We ran r²SCAN on In1 O6 Pd1 Ta1 in P4₂nm (T/K = 300) and found that its cubic anharmonic force as a percentage of the harmonic force at classical thermal displacements is 14, its percent of heat-carrying phonon scattering due to four-phonon processes is 4 and its percent of lattice heat conduction due to interband phonon tunneling is 2.
When O4 P1 Tl3 in P6₃ (T/K = 300) is calculated with r²SCAN, the cubic anharmonic force as a percentage of the harmonic force at classical thermal displacements is 16.
When C2 O6 V1 in P2₁/c (T/K = 600) is calculated with r²SCAN+U, the cubic anharmonic force as a percentage of the harmonic force at classical thermal displacements is 19, the percent of heat-carrying phonon scattering due to four-phonon processes is 40 and the percent of lattice heat conduction due to interband phonon tunneling is 35.
We ran r²SCAN on O4 Ru1 Sr1 in I4₁/a (T/K = 300) and found that its cubic anharmonic force as a percentage of the harmonic force at classical thermal displacements is 18, its percent of heat-carrying phonon scattering due to four-phonon processes is 11 and its percent of lattice heat conduction due to interband phonon tunneling is 22.
We ran r²SCAN on Al2O3 in Pna21 (at 300 K) and found that its cubic anharmonic force as a percentage of the harmonic force at classical thermal displacements is 11, its percent of heat-carrying phonon scattering due to four-phonon processes is 11 and its percent of lattice heat conduction due to interband phonon tunneling is 12.
When Bi1 In1 Ni2 Zr2 in I4̄2d (T/K = 600) is calculated with r²SCAN, the cubic anharmonic force as a percentage of the harmonic force at classical thermal displacements is 18, the percent of heat-carrying phonon scattering due to four-phonon processes is 6 and the percent of lattice heat conduction due to interband phonon tunneling is 5.
We ran r²SCAN on Ag1 O1 P1 Th1 in P4/nmm (T/K = 600) (remark: These force constants put the top of the spectrum at 499 cm⁻¹, where frozen waves give 563, so the fit is doubtful) and found that its cubic anharmonic force as a percentage of the harmonic force at classical thermal displacements is 21, its percent of heat-carrying phonon scattering due to four-phonon processes is 24 and its percent of lattice heat conduction due to interband phonon tunneling is 9.
When Bi1 K1 Li6 O6 in R3̄m (T/K = 600) is calculated with r²SCAN, the cubic anharmonic force as a percentage of the harmonic force at classical thermal displacements is 29, the percent of heat-carrying phonon scattering due to four-phonon processes is 18 and the percent of lattice heat conduction due to interband phonon tunneling is 19.
When MnP-type PdSn (T/K = 300) is calculated with r²SCAN, the cubic anharmonic force as a percentage of the harmonic force at classical thermal displacements is 23, the percent of heat-carrying phonon scattering due to four-phonon processes is 8 and the percent of lattice heat conduction due to interband phonon tunneling is 5.
We ran r²SCAN on Ba1 O10 Si3 Y2 in P2₁/m (T/K = 600) and found that its cubic anharmonic force as a percentage of the harmonic force at classical thermal displacements is 19, its percent of heat-carrying phonon scattering due to four-phonon processes is 15 and its percent of lattice heat conduction due to interband phonon tunneling is 32.
When Ba1 Mo1 O6 Se1 in P2₁/c (T/K = 300) is calculated with r²SCAN, the cubic anharmonic force as a percentage of the harmonic force at classical thermal displacements is 15, the percent of heat-carrying phonon scattering due to four-phonon processes is 12 and the percent of lattice heat conduction due to interband phonon tunneling is 33.
We ran r²SCAN on O6 Pt1 Te1 Zn1 in P4₂nm (T/K = 300) and found that its cubic anharmonic force as a percentage of the harmonic force at classical thermal displacements is 13, its percent of heat-carrying phonon scattering due to four-phonon processes is 7 and its percent of lattice heat conduction due to interband phonon tunneling is 2.
We ran r²SCAN+rVV10 on Ga1 S1 in R3̄m (T/K = 600) and found that its cubic anharmonic force as a percentage of the harmonic force at classical thermal displacements is 23, its percent of heat-carrying phonon scattering due to four-phonon processes is 18 and its percent of lattice heat conduction due to interband phonon tunneling is 1.
When La2 Mn1 N3 in Immm (T/K = 300) is calculated with r²SCAN, the cubic anharmonic force as a percentage of the harmonic force at classical thermal displacements is 13, the percent of heat-carrying phonon scattering due to four-phonon processes is 4 and the percent of lattice heat conduction due to interband phonon tunneling is 2.
We ran r²SCAN on As2 Ba1 O6 in C2/c (T/K = 300) and found that its cubic anharmonic force as a percentage of the harmonic force at classical thermal displacements is 13, its percent of heat-carrying phonon scattering due to four-phonon processes is 7 and its percent of lattice heat conduction due to interband phonon tunneling is 6.
We ran r²SCAN on α-Na₂UO₄ (T/K = 300) and found that its cubic anharmonic force as a percentage of the harmonic force at classical thermal displacements is 16, its percent of heat-carrying phonon scattering due to four-phonon processes is 16 and its percent of lattice heat conduction due to interband phonon tunneling is 8.
When In1 Te1 in R3m (T/K = 600) is calculated with r²SCAN+rVV10, the cubic anharmonic force as a percentage of the harmonic force at classical thermal displacements is 28, the percent of heat-carrying phonon scattering due to four-phonon processes is 25 and the percent of lattice heat conduction due to interband phonon tunneling is 2.
We ran r²SCAN on Mn1 S5 Sr2 Y1 in Cmc2₁ (T/K = 300) and found that its cubic anharmonic force as a percentage of the harmonic force at classical thermal displacements is 21, its percent of heat-carrying phonon scattering due to four-phonon processes is 10 and its percent of lattice heat conduction due to interband phonon tunneling is 14.
We ran r²SCAN on Ca3 Ga1 Na3 P4 in P6₃mc (T/K = 300) and found that its cubic anharmonic force as a percentage of the harmonic force at classical thermal displacements is 20, its percent of heat-carrying phonon scattering due to four-phonon processes is 7 and its percent of lattice heat conduction due to interband phonon tunneling is 20.
When Ag1 F6 Ga1 Mg1 in P3̄1c (T/K = 300) is calculated with r²SCAN, the cubic anharmonic force as a percentage of the harmonic force at classical thermal displacements is 20, the percent of heat-carrying phonon scattering due to four-phonon processes is 16 and the percent of lattice heat conduction due to interband phonon tunneling is 16.
When Ag1 S2 in C2/m (T/K = 300) is calculated with r²SCAN+rVV10, the cubic anharmonic force as a percentage of the harmonic force at classical thermal displacements is 21, the percent of heat-carrying phonon scattering due to four-phonon processes is 22 and the percent of lattice heat conduction due to interband phonon tunneling is 3.
We ran r²SCAN on Ga1 P1 S3 Se1 in P1 (T/K = 300) and found that its cubic anharmonic force as a percentage of the harmonic force at classical thermal displacements is 16, its percent of heat-carrying phonon scattering due to four-phonon processes is 13 and its percent of lattice heat conduction due to interband phonon tunneling is 1.
When Al6(BO3)5F3 in P63/m (at 300 K) is calculated with r²SCAN, the cubic anharmonic force as a percentage of the harmonic force at classical thermal displacements is 11, the percent of heat-carrying phonon scattering due to four-phonon processes is 2 and the percent of lattice heat conduction due to interband phonon tunneling is 8.
We ran r²SCAN+rVV10 on ordered Mg₀.₅Hg₀.₅Te in I4̄2d (T/K = 300) and found that its cubic anharmonic force as a percentage of the harmonic force at classical thermal displacements is 26, its percent of heat-carrying phonon scattering due to four-phonon processes is 34 and its percent of lattice heat conduction due to interband phonon tunneling is 13.